DFT results

With HSE06, we obtain for LuBiSc2B4O12 in P1 a calculated minimum direct energy gap of 5.46 eV and a bandgap calculated with spin–orbit coupling (SOC) of 4.48 eV.
Calculations on PuZnF6 in Fm-3m with HSE06 yield a calculated minimum direct energy gap of 3.95 eV.
With HSE06, we obtain for Na2K3RbCl6 in C2/m a calculated minimum direct energy gap of 6.38 eV and a bandgap calculated with spin–orbit coupling (SOC) of 6.34 eV.
Calculations on BaPdZrSe3 in P21/m with HSE06 yield a calculated minimum direct energy gap of 0.35 eV, a bandgap calculated with spin–orbit coupling (SOC) of 0.20 eV and a calculated minimum direct band gap with spin-orbit coupling of 0.35 eV.
With HSE06, we obtain for BeSi2O5 in Pnma a calculated minimum direct energy gap of 6.77 eV.
Calculations on 9R-barium ruthenate with r²SCAN0 yield a calculated minimum direct energy gap of 2.13 eV.
Calculations on SnCsBO3 in P213 with HSE06 yield a calculated minimum direct energy gap of 4.59 eV, a bandgap calculated with spin–orbit coupling (SOC) of 4.33 eV and a calculated minimum direct band gap with spin-orbit coupling of 4.57 eV.
Calculations on YbHCl in P4/nmm with HSE06 yield a calculated minimum direct energy gap of 2.63 eV, a bandgap calculated with spin–orbit coupling (SOC) of 1.98 eV and a calculated minimum direct band gap with spin-orbit coupling of 2.03 eV.